Computed values

1. MgPtScZn (F-43m): r2SCAN CIE L* 71, color coordinate a* 14, b* 8, metric chroma C*$_{ab}$ 16
2. Bi$_{3}$SbTe$_{6}$ (P2$_{1}$/m), holes: r²SCAN + spin-orbit coupling (remark: The undoped crystal's own electrons and holes change the coefficient by 10 μV/K or more up to 10¹⁹ per cm³ at 600 K and up to 10²⁰ at 900 K, and the second set's often at heavier doping and lower temperature too. Those values, of which some even have their sign reversed, hang on the gap, and on giving electrons and holes the same relaxation time. r2SCAN usually makes a gap too narrow. HSE06 gives these bands a gap of 0.48 eV) thermopower S with 1e+19 carriers/cm³ at 600 K 240 μV K⁻¹, thermopower S with 1e+20 carriers/cm³ at 600 K 232 μV K⁻¹